First-principles data

Formula & Space group & Functional & Result \\
\hline
C15 LaRh2 & Fd-3m, No. 227 & PBE & conventional cell volume 457.4 Å³; number of atoms in the cell 24; volume per atom 19.06 Å³ \\
monoclinic Y2InSc3O6 & C2/m, No. 12 & PBEsol & conventional cell volume 383.6 Å³; number of formula units Z 2 \\